Computed values

| crystal | symmetry | theory | result |
|---|---|---|---|
| baddeleyite-type TiO2 | P21/c | GGA-PBEsol | cell volume V (Z = 4) 114.6 Å³ |
| Zn2HgSe2Te | Cm | r²SCAN | cell volume V (Z = 2) 320.2 Å³ |